r2SCAN meta-GGA predicts that Nb$_8$Al (space group Fmmm, no. 69) has a R(450 nm) of 53 %, a R(550 nm) of 60 %, a R(633 nm) of 67 % and a R(650 nm) of 68 %.
r2SCAN+U predicts that the (11$\bar{1}$) surface plane of Sr$_4$MoO$_6$ (space group C2/c, no. 15) (terminated by Sr$_2$O$_2$ over Sr, from the bulk band edges) has a surface electron affinity χ of 0.93 eV.
EAM (force field) predicts that β1-Cu$_3$Al has a cell volume per atom of 11.3 Å^3/atom.
r2SCAN+rVV10 gives GeO2N (space group Pm) a Bader partial charge averaged over Ge sites of 2.51 e, a Bader partial charge averaged over O sites of -1.25 e and a Bader partial charge averaged over N sites of 0.00 e.
r2SCAN+rVV10 predicts that FeNb$_2$S$_6$ (space group C2/m, no. 12) has a net magnetization of 0.00 μB per atom.
r2SCAN meta-GGA predicts that a dilute Sn solute in V5Se4 (space group C2/m) (remark: it replaces Se) has a solution enthalpy at the solid solubility limit of 1.22 eV, a change in volume on solute incorporation of 4.4 Å³ per solute atom and an impurity magnetic moment of 0.1 μ_B.
r2SCAN meta-GGA predicts that YAg(SO$_4$)$_2$ (space group P2$_1$/m, no. 11) has an O 2p orbital occupancy per atom of 4.9 and an occupied O 2p band centre relative to the VBM of -4.52 eV.
r2SCAN meta-GGA predicts that the O-Si pair (O$_\text{P}$–Si$_\text{In}$) in zincblende InP (space group F$\bar{4}$3m, no. 216) has a metastable ε(2+/+) − E$_v$ of 0.66 eV and a metastable ε(+/0) − E$_v$ of 0.27 eV.